{"compound": "Sn5SiC4", "space_group": "Cm", "system": "external pressure of 8 GPa", "method": "OFR2", "DOS near EF (about ±0.2 eV) [states/eV per atom]": 0.318}